DFT results

r²SCAN with HSE06 band edges gives V_Ca in cuspidine (Ca4Si2O7F2) (Wyckoff site 4e at 0.33, 0.14, 0.92, growth conditions giving the lowest defect formation energy) (remark: further charges may be stable) an E_form at the VBM (q = +2) of 4.65 eV, an E_form at the VBM (q = -1) of 4.54 eV and an E_form at the VBM (q = -2) of 6.95 eV.